rhombohedral Zn₂GaCr₃Se₈ (space group R-3m); r²SCAN; entropy of lattice vibrations at 50 K: 42 J/(mol K); entropy of lattice vibrations at 100 K: 148 J/(mol K); entropy of lattice vibrations at 200 K: 333 J/(mol K); entropy of lattice vibrations at 298 K: 459 J/(mol K); entropy of lattice vibrations at 600 K: 696 J/(mol K); entropy of lattice vibrations at 1000 K: 872 J/(mol K)
BaSr3Co4O12 (space group P1); r2SCAN+U; entropy of lattice vibrations at 50 K: 36 J/(mol K); entropy of lattice vibrations at 100 K: 116 J/(mol K); entropy of lattice vibrations at 200 K: 276 J/(mol K); entropy of lattice vibrations at 298 K: 414 J/(mol K); entropy of lattice vibrations at 600 K: 716 J/(mol K); entropy of lattice vibrations at 1000 K: 960 J/(mol K)
KAgTe (space group P63/mmc); r2SCAN+rVV10; entropy of lattice vibrations at 50 K: 28.5 J/(mol K); entropy of lattice vibrations at 100 K: 65.7 J/(mol K); entropy of lattice vibrations at 200 K: 112.8 J/(mol K); entropy of lattice vibrations at 298 K: 141.9 J/(mol K); entropy of lattice vibrations at 600 K: 193.5 J/(mol K); entropy of lattice vibrations at 1000 K: 231.6 J/(mol K)
tetragonal Y₃C₄ (space group P4/mnc); r²SCAN; entropy of lattice vibrations at 50 K: 8.4 J/(mol K); entropy of lattice vibrations at 100 K: 36.4 J/(mol K); entropy of lattice vibrations at 200 K: 96.6 J/(mol K); entropy of lattice vibrations at 298 K: 145.6 J/(mol K); entropy of lattice vibrations at 600 K: 248.5 J/(mol K); entropy of lattice vibrations at 1000 K: 331.8 J/(mol K)